Simulation summary

monoclinic Tl2SrPuCl8 (thallium strontium plutonium chloride) (#10) was studied in r2SCAN+rVV10, where its size of the spin moment per plutonium atom with spin-orbit interaction included equals 3.86 Bohr magnetons.
Within r²SCAN, orthorhombic intermetallic Ni3Pt4In (#51) is found to have a size of the spin moment per nickel atom with spin-orbit interaction included of 0.92 Bohr magnetons, a size of the spin moment per platinum atom with spin-orbit interaction included of 0.21 Bohr magnetons and a net spin magnetic moment including spin–orbit interaction of 3.33 μB per formula unit.
HfVInC (P63mc) was studied in r²SCAN, where its size of the spin moment per vanadium atom with spin-orbit interaction included equals 0.70 Bohr magnetons.
orthorhombic intermetallic Ti8VSn2 (#71) was studied in r²SCAN, where its size of the spin moment per vanadium atom with spin-orbit interaction included equals 1.27 Bohr magnetons.
tetragonal intermetallic Ti2MnPt3 (#123) was studied in r²SCAN, where its size of the spin moment per manganese atom with spin-orbit interaction included equals 4.06 Bohr magnetons and its net spin magnetic moment including spin–orbit interaction equals 1.25 μB per formula unit.
Within r2SCAN+rVV10, monoclinic HgPuBr6 (mercury plutonium bromide) (#12) is found to have a size of the spin moment per plutonium atom with spin-orbit interaction included of 3.83 Bohr magnetons and a net spin magnetic moment including spin–orbit interaction of 3.87 μB per formula unit.
Within r2SCAN+rVV10, Na2LiPuI6 (R3) is found to have a size of the spin moment per plutonium atom with spin-orbit interaction included of 4.75 Bohr magnetons and a net spin magnetic moment including spin–orbit interaction of 4.87 μB per formula unit.
Within r²SCAN, cubic intermetallic U3Ni3Sn4 (#220) is found to have a size of the spin moment per uranium atom with spin-orbit interaction included of 1.93 Bohr magnetons.